Calculated properties

| crystal | space group | case | functional | remark | result | lab value |
|---|---|---|---|---|---|---|
| Ge(iPr)Cl2(NMe2), 200 °C | - | - | PySCF (B3LYP, small basis) | - | ΔE$_{r}$ on the oxide surface -0.36 eV; log₁₀ of the oxide selectivity S$_{oxide}$ 4.16; log10 of the saturation exposure for the hole, in Pa·s 4.77; log10 of the fractional coverage θ on the less reactive surface -3.68 | - |
| cesium copper hafnium selenide Cs$_{2}$Cu$_{2}$HfSe$_{4}$ | C222, #21 | - | r2SCAN+rVV10 | - | atomic volume 27.9 Å^3/atom | - |
| chalcopyrite CuAlTe$_{2}$ | - | - | r2SCAN+D4 | - | E$_{form}$ -0.40 eV atom⁻¹ | - |
| cesium iron fluoride CsFe$_{2}$F$_{7}$ | Pmc2$_{1}$, #26 | transition: Néel | r2SCAN+U fit to orders, Monte Carlo | - | T_N (fit to magnetic configurations) 271 K | - |
| AgNbSeS | R$\bar{3}$m, #166 | - | r2SCAN+rVV10 | - | atomic volume 19.4 Å^3/atom | - |
| CsRbSeO3 | P-3m1 | - | HSE06 | - | calculated electronic band gap 5.56 eV | - |
| zinc blende CdS | - | +2% uniaxial strain along [001] | PBE+D3(BJ) | doubtful | total (electronic + ionic) dielectric constant 9.8 | unstrained CdS (P63mc): static permittivity = 9.53 (300 K, for longitudinal acoustic mode) |
| intermetallic LiCu$_{3}$ | Pm$\bar{3}$m, #221 | - | AM05 | doubtful: it includes the strain energy of another functional's geometry | ΔE$_{mix}$ vs. Fm$\bar{3}$m Li and Fm$\bar{3}$m Cu 14.38 meV/atom | - |